With r²SCAN + SOC, we obtain for yttrium titanium oxysulfide (space group I4/mmm) (remark: The undoped crystal's own electrons and holes change the coefficient by 10 μV/K or more up to 10¹⁸ per cm³ at 900 K, and the second set's often at heavier doping and lower temperature too. Those values hang on the gap, and on giving electrons and holes the same relaxation time. r2SCAN usually makes a gap too narrow. HSE06 gives these bands a gap of 1.91 eV) a 600 K intrinsic carrier concentration of 4.2e+15 cm^-3 and a 900 K intrinsic carrier concentration of 2.8e+17 cm^-3.
With r²SCAN + SOC, we obtain for B1 S3 Tl1 (space group P21/c) a 900 K intrinsic carrier concentration of 2.5e+15 cm^-3.
Calculations on vacancy-ordered double perovskite Cs2PdI6 with r²SCAN + SOC (remark: The undoped crystal's own electrons and holes change the coefficient by 10 μV/K or more up to 10²⁰ per cm³ at 300 K, up to 10²⁰ at 600 K and up to 10²¹ at 900 K, and the second set's often at heavier doping and lower temperature too. Those values, of which some even have their sign reversed, hang on the gap, and on giving electrons and holes the same relaxation time. r2SCAN usually makes a gap too narrow. HSE06 gives these bands a gap of 0.40 eV) yield a 300 K intrinsic carrier concentration of 1.6e+19 cm^-3, a 600 K intrinsic carrier concentration of 7.2e+19 cm^-3 and a 900 K intrinsic carrier concentration of 1.7e+20 cm^-3.
With r²SCAN + SOC, we obtain for Ca2 Ge1 Mg2 Si1 (space group P4mm) (remark: The undoped crystal's own electrons and holes change the coefficient by 10 μV/K or more up to 10¹⁸ per cm³ at 300 K, up to 10¹⁹ at 600 K and up to 10²⁰ at 900 K, and the second set's often at heavier doping and lower temperature too. Those values hang on the gap, and on giving electrons and holes the same relaxation time. r2SCAN usually makes a gap too narrow. HSE06 gives these bands a gap of 0.45 eV) a 300 K intrinsic carrier concentration of 1.5e+17 cm^-3, a 600 K intrinsic carrier concentration of 7.4e+18 cm^-3 and a 900 K intrinsic carrier concentration of 3.6e+19 cm^-3.
Calculations on Li2BaSi (space group Pmmn) with HSE06 + SOC yield a 300 K intrinsic carrier concentration of 5.5e+19 cm^-3, a 600 K intrinsic carrier concentration of 8.5e+19 cm^-3 and a 900 K intrinsic carrier concentration of 1.2e+20 cm^-3.
Calculations on antimony(III) selenide (space group R-3c) with HSE06 + SOC yield a 300 K intrinsic carrier concentration of 2.9e+16 cm^-3, a 600 K intrinsic carrier concentration of 1.8e+18 cm^-3 and a 900 K intrinsic carrier concentration of 9.7e+18 cm^-3.
With r²SCAN + SOC, we obtain for Ag1 Cu1 In2 Se2 Te2 (space group C2) (remark: The undoped crystal's own electrons and holes change the coefficient by 10 μV/K or more up to 10¹⁸ per cm³ at 300 K, up to 10¹⁹ at 600 K and up to 10²⁰ at 900 K, and the second set's often at heavier doping and lower temperature too. Those values, of which some even have their sign reversed, hang on the gap, and on giving electrons and holes the same relaxation time. r2SCAN usually makes a gap too narrow. HSE06 gives these bands a gap of 0.65 eV) a 300 K intrinsic carrier concentration of 9.3e+16 cm^-3, a 600 K intrinsic carrier concentration of 1.4e+18 cm^-3 and a 900 K intrinsic carrier concentration of 5.1e+18 cm^-3.
Calculations on chalcopyrite BeSiAs2 with HSE06 + SOC yield a 900 K intrinsic carrier concentration of 5e+15 cm^-3.
With r²SCAN + SOC, we obtain for Sn1 Sr2 (space group Pnma) (remark: The undoped crystal's own electrons and holes change the coefficient by 10 μV/K or more up to 10¹⁸ per cm³ at 600 K and up to 10¹⁹ at 900 K, and the second set's often at heavier doping and lower temperature too. Those values, of which some even have their sign reversed, hang on the gap, and on giving electrons and holes the same relaxation time. r2SCAN usually makes a gap too narrow. HSE06 gives these bands a gap of 0.57 eV) a 300 K intrinsic carrier concentration of 6.3e+14 cm^-3, a 600 K intrinsic carrier concentration of 2.9e+17 cm^-3 and a 900 K intrinsic carrier concentration of 3.8e+18 cm^-3.
With HSE06 + SOC, we obtain for Cd2 Hg1 Se3 (space group Cc) a 600 K intrinsic carrier concentration of 4.2e+15 cm^-3 and a 900 K intrinsic carrier concentration of 1.2e+17 cm^-3.
Calculations on Cd2 Hg1 Mg1 Se4 (space group I-42m) with r²SCAN + SOC (remark: The undoped crystal's own electrons and holes change the coefficient by 10 μV/K or more up to 10¹⁸ per cm³ at 900 K, and the second set's often at heavier doping and lower temperature too. Those values hang on the gap, and on giving electrons and holes the same relaxation time. r2SCAN usually makes a gap too narrow. HSE06 gives these bands a gap of 1.50 eV) yield a 600 K intrinsic carrier concentration of 6.7e+14 cm^-3 and a 900 K intrinsic carrier concentration of 4.2e+16 cm^-3.
Calculations on ZnTe (space group F-43m) with r²SCAN + SOC yield a 900 K intrinsic carrier concentration of 8.7e+14 cm^-3.
With HSE06 + SOC, we obtain for Ge1 S4 Sc2 (space group Pnma) a 900 K intrinsic carrier concentration of 9.5e+14 cm^-3.
Calculations on 3R-molybdenum(IV) telluride with HSE06 + SOC yield a 600 K intrinsic carrier concentration of 2.2e+15 cm^-3 and a 900 K intrinsic carrier concentration of 2.2e+17 cm^-3.
Calculations on La4 N5 Y1 (space group I4) with HSE06 + SOC yield a 600 K intrinsic carrier concentration of 5.5e+15 cm^-3 and a 900 K intrinsic carrier concentration of 2.5e+17 cm^-3.
With r²SCAN + SOC, we obtain for niobium oxide triiodide (space group C2) (remark: The undoped crystal's own electrons and holes change the coefficient by 10 μV/K or more up to 10¹⁹ per cm³ at 900 K, and the second set's often at heavier doping and lower temperature too. Those values hang on the gap, and on giving electrons and holes the same relaxation time. r2SCAN usually makes a gap too narrow. HSE06 gives these bands a gap of 1.42 eV) a 600 K intrinsic carrier concentration of 6.8e+16 cm^-3 and a 900 K intrinsic carrier concentration of 2.2e+18 cm^-3.